Calculated properties

With DFT-PBEsol, we obtain for CaMg2P2 in P-3m1 an entropy at 298.15 K of 126.60 J/(mol K). With PBEsol+DMFT, we obtain for CoTi2S4 in No. 12 (at 2 GPa) an electronic heat capacity coefficient γ of 22.638 mJ/(mol K²). With DFT-r2SCAN, we obtain for Ca2AgZn3Sn4 in No. 115 an energy above hull of 50 meV/atom, a cohesive energy of 2.76 eV/atom, a states at Fermi level of 0.25 per eV per atom, an unenhanced Sommerfeld coefficient of 5.8 mJ/(mol K²), a density of 6.05 g/cm³ and a formation energy with spin-orbit coupling of -0.315 eV/atom. Calculations on Ba2TaN3 in No. 15 with DFT-r2SCAN yield a volume at 300 K of 20.51 Å³/atom, a density at 300 K of 6.72 g/cm³, a static bulk modulus of 65 GPa, a bulk modulus at 0 K of 64 GPa, a bulk modulus at 300 K of 62 GPa and a heat capacity at constant pressure at 300 K of 125.4 J/(mol K). With PET-OMAD-S (machine-learned potential), we obtain for PbSi5C6 in No. 21 a lowest optical phonon at the zone centre (negative if imaginary) of 137.2 cm⁻¹, a mean linear thermal expansion coefficient at 300 K of 2.875 10⁻⁶/K, a mean Grüneisen parameter at 300 K of 0.757, a heat capacity at constant pressure at 300 K of 180.8 J/(mol K) and an entropy at 298.15 K of 139.7 J/(mol K). With DFT-r2SCAN, we obtain for Gd3OsO7 in No. 38 a vibrational entropy (50 K) of 26 J/(mol K), a vibrational entropy (100 K) of 77 J/(mol K), a vibrational entropy (200 K) of 176 J/(mol K), a vibrational entropy (298 K) of 256 J/(mol K), a vibrational entropy (600 K) of 426 J/(mol K) and a vibrational entropy (1000 K) of 561 J/(mol K). With DFT-r2SCAN, we obtain for CoRhSi in No. 129 an energy above hull of 60 meV/atom, a cohesive energy of 5.47 eV/atom, a states at Fermi level of 0.38 per eV per atom, an unenhanced Sommerfeld coefficient of 2.73 mJ/(mol K²) and a density of 8.55 g/cm³. Calculations on DyCoGe in Pnma with DFT-r2SCAN yield an energy above hull of 17 meV/atom, a states at Fermi level of 0.45 per eV per atom, an unenhanced Sommerfeld coefficient of 3.18 mJ/(mol K²), a density of 9.22 g/cm³ and a net moment without 4f moments of 0.00 μB per formula unit. Calculations on Sc3Zn8 in Immm with DFT-r2SCAN yield an energy above hull of 20 meV/atom, a cohesive energy of 2.52 eV/atom, a states at Fermi level of 0.48 per eV per atom, an unenhanced Sommerfeld coefficient of 12.3 mJ/(mol K²) and a density of 6.00 g/cm³. Calculations on VPd4Au3 in Fmmm (-3% biaxial strain in the (001) plane, other dimensions held) with PBEsol+DMFT yield an electronic heat capacity coefficient γ of 63.144 mJ/(mol K²). With DFT-PBEsol, we obtain for Be2SSe in No. 122 a lowest optical phonon at the zone centre (negative if imaginary) of 156.8 cm⁻¹, a mean electronic relative permittivity of 5.798, a mean linear thermal expansion coefficient at 300 K of 6.155 10⁻⁶/K, a mean Grüneisen parameter at 300 K of 0.800, a heat capacity at constant pressure at 300 K of 75.88 J/(mol K) and an entropy at 298.15 K of 73.76 J/(mol K). Calculations on Zr3Ni4As4 in No. 6 with DFT-r2SCAN yield an energy above hull of 40 meV/atom, a cohesive energy of 5.14 eV/atom, a states at Fermi level of 0.20 per eV per atom, an unenhanced Sommerfeld coefficient of 5.2 mJ/(mol K²) and a density of 7.56 g/cm³. Calculations on CaRuRhSi2 in I-4m2 with r²SCAN, quasi-harmonic to first order, at constant pressure, with the electrons' part, if any yield a heat capacity at constant pressure at 300 K by r2SCAN of 113.0 J/(mol K). Calculations on Ag2Au3 in No. 2 with DFT-r2SCAN yield an energy above hull of 10 meV/atom, a cohesive energy of 3.26 eV/atom, a states at Fermi level of 0.25 per eV per atom, an unenhanced Sommerfeld coefficient of 2.95 mJ/(mol K²), a density of 15.38 g/cm³ and a formation energy with spin-orbit coupling of -0.059 eV/atom. With DFT-r2SCAN, we obtain for NiAs-type TiAs an isochoric heat capacity (50 K) of 8.6 J/(mol K), an isochoric heat capacity (100 K) of 26.6 J/(mol K), an isochoric heat capacity (200 K) of 41.8 J/(mol K), an isochoric heat capacity (298 K) of 46.0 J/(mol K), an isochoric heat capacity (600 K) of 48.8 J/(mol K) and an isochoric heat capacity (1000 K) of 49.6 J/(mol K). Calculations on amorphous C51H49 at 1.513 g/cm³ with r²SCAN+rVV10 (remark: a learned potential made the glass) yield a vibrational entropy at 300 K of 0.764 k_B per atom and a zero-point energy of 234 meV/atom. Calculations on HfNiAl in No. 189 with DFT-r2SCAN yield an energy above hull of 0.0 meV/atom, a cohesive energy of 5.54 eV/atom, a states at Fermi level of 0.30 per eV per atom, an unenhanced Sommerfeld coefficient of 2.13 mJ/(mol K²), a density of 9.48 g/cm³ and a formation energy with spin-orbit coupling of -0.676 eV/atom. Calculations on NiAs-type NiTe with DFT-r2SCAN yield an isochoric heat capacity (50 K) of 20.6 J/(mol K), an isochoric heat capacity (100 K) of 38.4 J/(mol K), an isochoric heat capacity (200 K) of 46.6 J/(mol K), an isochoric heat capacity (298 K) of 48.4 J/(mol K), an isochoric heat capacity (600 K) of 49.4 J/(mol K) and an isochoric heat capacity (1000 K) of 49.8 J/(mol K). Experiment gives it a heat capacity of 12.554 cal/(mol K) (298 K). Calculations on Y2Ir3ZnGa4 in No. 115 with DFT-r2SCAN yield an energy above hull of 80 meV/atom, a cohesive energy of 4.96 eV/atom, a states at Fermi level of 0.48 per eV per atom, an unenhanced Sommerfeld coefficient of 11.3 mJ/(mol K²), a density of 10.22 g/cm³ and a formation energy with spin-orbit coupling of -0.704 eV/atom. Calculations on BaV3NS4 in No. 59 with PET-OMat, harmonic, on a structure that the potential relaxed and DFT didn't yield a ratio of the lowest phonon gap's upper edge to its lower (1 if there is no gap) by a learned potential of 1.73, a zero-point energy by a learned potential of 44.4 meV per atom and a vibrational entropy at 298 K by a learned potential of 251.1 J/(mol K). Calculations on La4SnAsS2 in No. 10 with r²SCAN+rVV10 yield an energy above hull of 55 meV/atom, a cohesive energy of 5.59 eV/atom, a states at Fermi level of 0.34 per eV per atom, an unenhanced Sommerfeld coefficient of 6.48 mJ/(mol K²), a density of 5.84 g/cm³ and a formation energy with spin-orbit coupling of -1.890 eV/atom. With DFT-r2SCAN, we obtain for Sc4Pt5Cu in P4/mmm an energy above hull of 29 meV/atom, a cohesive energy of 5.98 eV/atom, a states at Fermi level of 0.34 per eV per atom, an unenhanced Sommerfeld coefficient of 8.1 mJ/(mol K²), a density of 12.08 g/cm³ and a formation energy with spin-orbit coupling of -1.118 eV/atom. Calculations on BaGaBi in No. 156 with PET-OMAD-S (machine-learned potential) yield a lowest optical phonon at the zone centre (negative if imaginary) of 84.09 cm⁻¹, a mean linear thermal expansion coefficient at 300 K of 17.40 10⁻⁶/K, a mean Grüneisen parameter at 300 K of 1.264, a heat capacity at constant pressure at 300 K of 75.06 J/(mol K) and an entropy at 298.15 K of 152.76 J/(mol K). Calculations on Y4Ag2InGa in R-3m with DFT-r2SCAN yield an energy above hull of 10 meV/atom, a cohesive energy of 3.94 eV/atom, a states at Fermi level of 0.59 per eV per atom, an unenhanced Sommerfeld coefficient of 11.04 mJ/(mol K²) and a density of 6.43 g/cm³.